Calculated properties

DFT-r2SCAN run on Cu21W11Se4S40 [P1] finished: atomic volume = 22.7 Å^3/atom
PET-MAD-S 1.6 (machine-learned potential) run on SrMgGaGe2 [I-4m2] finished: bulk modulus B_0 = 50 GPa